Calculated properties

MgFe3(P2O7)2 (P2_1/c, No. 14) | r²SCAN+U | conventional cell volume: 478.7 Å³ | number of formula units Z: 2
Sb2Se3S (Cm) | HSE06+D3 | conventional cell volume: 644.4 Å³ | number of formula units Z: 4
WRuRhPt (Pmmm, No. 47) | optB88-vdW | conventional cell volume (Z = 1): 59.32 Å³
dilead silicate (I4/mmm, No. 139) | HISS | conventional cell volume: 182.0 Å³ | number of formula units Z: 2
ZrTi3Si4 (P21/m) | DFT (r2SCAN) | conventional cell volume: 248.6 Å³ | number of formula units Z: 2
LiCd2GaS4 (I-42m, No. 121) | DFT (r2SCAN) | conventional cell volume: 363.9 Å³ | number of formula units Z: 2 | volume per atom: 22.75 Å³
Zr5Pb2B8 (P-3m1, No. 164) | DFT (r2SCAN) | conventional cell volume (Z = 1): 201.8 Å³
Fe2PtPd9 (P4/mmm, No. 123) | DFT (PBE) | conventional cell volume: 179.3 Å³ | number of atoms in the cell: 12
Dy3NiAl3Ge2 (P-62m, No. 189) | DFT (r2SCAN) | conventional cell volume (9 atoms): 171.8 Å³
FeTaTe2 (P21/c) | r²SCAN+rVV10 | conventional cell volume (Z = 4): 376.6 Å³ | volume per atom: 23.54 Å³
BiPaO4 (R-3m, No. 166) | hybrid DFT (HSE06) | conventional cell volume (hexagonal axes): 245.0 Å³ | number of formula units Z: 3 | volume per atom: 13.61 Å³
Y5SnTe4 (I4/m, No. 87) | DFT (r2SCAN) | conventional cell volume: 592.6 Å³ | number of atoms in the cell: 20 | volume per atom: 29.63 Å³
Y2Cu (Pnma) | DFT (r2SCAN) | conventional cell volume: 297.5 Å³ | number of atoms in the cell: 12
Sn2TeSe (P2_1/m, No. 11) | r²SCAN+rVV10 | conventional cell volume: 238.5 Å³ | number of formula units Z: 2 | volume per atom: 29.81 Å³
Ba2ZnV2O8 (P21/c) | RPBE | conventional cell volume: 871.5 Å³ | number of formula units Z: 4
Pd4PtGaAs (P4/mmm) | DFT (r2SCAN) | conventional cell volume (7 atoms): 108.3 Å³